DFT results

* indium diiodide (space group Pnna): PBEsol unit cell volume 987.2 Å³, number of atoms in the cell 24, volume per atom 41.13 Å³
* BrHIY (space group R3m): rev-vdW-DF2 unit cell volume (hexagonal axes, 12 atoms) 289.5 Å³
* cesium hexafluorotitanate (space group Fm3̄m): HSE06 unit cell volume (Z = 4) 775.8 Å³
* W₂Mo₃ intermetallic (space group C2/m): r2SCAN unit cell volume 158.1 Å³, number of formula units Z 2
* MgScPd₂ intermetallic (space group Cmmm): r2SCAN unit cell volume 270.7 Å³, number of formula units Z 4, volume per atom 16.92 Å³
* BeBr₂I₄K₂Sr (space group Cmc2₁): r2SCAN unit cell volume (Z = 4) 1624 Å³, volume per atom 40.61 Å³
* tantalum oxide Ta₆O (space group C2/m): PBEsol unit cell volume 449.8 Å³, number of formula units Z 4
* infinite-layer SrFeO2 (space group P4/mmm): r2SCAN unit cell volume (4 atoms) 54.92 Å³
* potassium lithium antimonide K₂Li₅Sb₂ (space group P3̄m1): PBEsol unit cell volume 248.0 Å³, number of atoms in the cell 9, volume per atom 27.55 Å³
* As₅In₆P (space group C222): PET-OMAD-S (machine-learned potential) unit cell volume 666.3 Å³, number of formula units Z 2, volume per atom 27.76 Å³
* LiAu₄Al intermetallic (space group C2/m): r2SCAN unit cell volume (Z = 2) 192.0 Å³, volume per atom 16.00 Å³
* Cu4FeSi2S7 (space group C2): HSE06 (remark: not the ground state) unit cell volume 507.5 Å³, number of atoms in the cell 28